When unstrained YOF (tetragonal, P4/nmm) is measured, the refractive index is 1.728 (at 589 nm, middle principal value). tetragonal yttrium oxide fluoride (+4.5% shear strain between [110] and [001]) was studied in HSE06+BSE, where its exciton binding energy (lowest direct state) equals 0.996 eV, its photon energy of the first optically allowed exciton resonance equals 6.127 eV and its index of refraction at 589 nm (excitons included) equals 1.894.
A vacancy on the Cd sublattice (V_Cd) in CdMg2SeS2 (No. 36) (in the growth that favours it most) was studied in r²SCAN+rVV10 with HSE06 band edges, where its formation energy in the +4 charge state with the Fermi level at the valence band maximum equals 1.53 eV, its formation energy in the +3 charge state with the Fermi level at the valence band maximum equals 0.88 eV, its formation energy in the +2 charge state with the Fermi level at the valence band maximum equals 0.66 eV, its formation energy in the +1 charge state with the Fermi level at the valence band maximum equals 2.20 eV, its formation energy in the 0 charge state with the Fermi level at the valence band maximum equals 2.87 eV and its formation energy in the -1 charge state with the Fermi level at the valence band maximum equals 4.09 eV.
Within HSE06, a Li atom occupying a Hg lattice site (Li_Hg) in stannite-type SnHgCu2Te4 is found to have a trap level E_t − E_v (0/-) of 0.03 eV and a trap depth E_c − E_t (0/-) of 0.36 eV.
Within r²SCAN, Ga2Hf5N3 (R-3m) is found to have a mean atomic volume of 14.6 Å3/atom.
Al3Ag3Ti2 (No. 47) was studied in vdW-DF-C09, where its calculated band gap E_g equals 0.00 eV.
C18H15IO2S (No. 4) was studied in r²SCAN+rVV10, where its electric field gradient (EFG) V_zz at sulfur nuclei equals 17.3 ×10²¹ V/m², its η_Q(S) equals 0.76, its magnitude of the S quadrupole coupling constant equals 29.0 MHz, its highest-frequency S NQR line equals 15.8 MHz, its electric field gradient (EFG) V_zz at iodine nuclei equals 107 ×10²¹ V/m² and its η_Q(I) equals 0.09.
Within r²SCAN+rVV10, SnMnTe4 (No. 10) is found to have a volume magnetization μ_0M of 0.20 T and an electron spin polarisation at ε_F of 36 %.
PdBaAsO6 (No. 149) was studied in r²SCAN, where its G equals 36.4 GPa, its tensile modulus equals 98.1 GPa, its Poisson's ratio ν equals 0.35, its mass per unit volume equals 5.32 g cm⁻³, its incompressibility K equals 102 GPa and its elastic anisotropy (universal index) equals 2.1.
Y2Ge2O7 (C2/m) was studied in r²SCAN, where its energy separation ΔE to the next valence band equals 0.03 eV.
Bi2InRb2Cs (No. 72) was studied in r²SCAN+rVV10, where its electron occupation of the 5p subshell per indium atom equals 1.9, its electron occupation of the 6s subshell per bismuth atom equals 1.7, its band center ε_6s − E_VBM of occupied Bi states equals -9.85 eV, its electron occupation of the 6p subshell per bismuth atom equals 4.1 and its band center ε_6p − E_VBM of occupied Bi states equals -1.00 eV.
GaMnCu2S4 (No. 121) was studied in r²SCAN, where its unscreened Drude plasma frequency ħω_p equals 2.40 eV, its smallest principal Drude plasma energy ħω_p equals 2.22 eV, its lowest-energy plasmon equals 1.31 eV, its photon-energy span of the clear window above the plasmon equals 1.24 eV, its solar absorptance of an opaque sample equals 73 % and its T_vis of a 10 nm film equals 87 %.
Within HISS, Na2CsNbO4 (I-42m) (-1% biaxial strain in the (001) plane) is found to have a mean atomic volume of 17.7 Å3/atom.
Cs2Co2Si2O7 (Pnn2) was studied in r²SCAN, where its largest atomic spin magnetic moment equals 2.610 Bohr magnetons.
Electron transport in yttrium oxide carbodiimide (No. 164) was studied in HSE06 + SOC, where its absolute Seebeck coefficient S(T = 900 K) at doping level N = 1e+18 cm⁻³ equals -627 μV/K, its absolute Seebeck coefficient S(T = 900 K) at doping level N = 1e+19 cm⁻³ equals -429 μV/K, its absolute Seebeck coefficient S(T = 900 K) at doping level N = 1e+20 cm⁻³ equals -240 μV/K and its absolute Seebeck coefficient S(T = 900 K) at doping level N = 1e+21 cm⁻³ equals -105 μV/K.
ZnZrSc2N (No. 123) was studied in PET-OMat-S (machine-learned potential), where its lowest zone-center optical phonon frequency (negative if imaginary) equals 130.0 cm-1.
Within r²SCAN, Ga4In3Mg2 (No. 2) is found to have an avg. Bader charge (Mg) of 1.52 e, an avg. Bader charge (In) of -0.09 e and an avg. Bader charge (Ga) of -0.69 e.